{"formula": "Al0.4O0.6 glass", "case": "Ce substitutional on Al (CeAl), average over sites", "xc": "HSE06", "remark": "this method failed its lab check; a learned potential made the glass; only 2 of 6 sites gave a value", "effective electron–electron correlation energy U (charge state 0) [eV]": 3.24}
{"formula": "amorphous SiO2", "case": "interstitial O, mean over sites", "xc": "HSE06", "remark": "this method failed its lab check; a learned potential made the glass; HSE06 spreads holes too much in silica", "effective electron–electron correlation energy U (charge state 0) [eV]": 3.14, "effective electron–electron correlation energy U (charge state -1) [eV]": 0.38}
{"formula": "Zr0.1818Al0.1818O0.6364 glass", "case": "N at an interstitial site (N_i), average over sites", "xc": "HSE06", "remark": "this method failed its lab check; a learned potential made the glass", "effective electron–electron correlation energy U (charge state 0) [eV]": 0.22, "effective electron–electron correlation energy U (charge state -1) [eV]": 0.93, "effective electron–electron correlation energy U (charge state -2) [eV]": -0.73}
{"formula": "Si0.3636N0.1818O0.4545 glass", "case": "Sn substitutional on Si (SnSi), average over sites", "xc": "HSE06", "remark": "this method failed its lab check in oxides; a learned potential made the glass; HSE06 spreads holes too much in silica", "effective electron–electron correlation energy U (charge state -1) [eV]": -0.29}
{"formula": "Ca0.1Mg0.1Si0.2O0.6 glass", "case": "Fe substitutional on Mg (FeMg), average over sites", "xc": "HSE06", "remark": "this method failed its lab check; a learned potential made the glass; HSE06 spreads holes too much in silica; only 2 of 6 sites gave a value", "effective electron–electron correlation energy U (charge state +1) [eV]": 2.40}